Interstitial Ag diffusion in monoclinic hafnium oxide (+2 charge state, unpaired electrons: 1) was studied in RPA+ on HSE06's orbitals (remark: The program warned of lost_moment; this method missed its lab check), where its activation energy for migration in the (1 0 0) plane equals 3.00 eV.
Within HSE06, Ca migration by the vacancy mechanism in MgO (Fm-3m) (rock-salt, on Mg's site, paired with a vacancy of Mg, charge -2) is found to have an E$_{m}$ (3D) of 2.27 eV and a highest transition state energy for dopant hopping of 2.27 eV.
Within RPA+ on r2SCAN's orbitals, interstitial Al diffusion in zinc-blende gallium antimonide (+1 charge state) is found to have an E$_{m}$ (3D) of 1.69 eV.
Within RPA+ on r2SCAN's orbitals, Ta migration by the interstitial mechanism in Ge (diamond-cubic, charge +2, unpaired electrons: 3) is found to have an E$_{m}$ (3D) of 1.43 eV.